DFT results

## Cs2Hg2ZnSnSb4 [C222], temperature: 300
r2SCAN results
lattice thermal conductivity κ_L in the c direction at 300 K from the phonon BTE with the r2SCAN functional: 0.36 W/(m·K)

## CdZn4Se4S [I-4], temperature: 300
r2SCAN results
lattice thermal conductivity κ_L in the c direction at 300 K from the phonon BTE with the r2SCAN functional: 7.06 W/(m·K)
r2SCAN gain in phonon thermal conductivity at 300 K with all elements monoisotopic: 2.12 %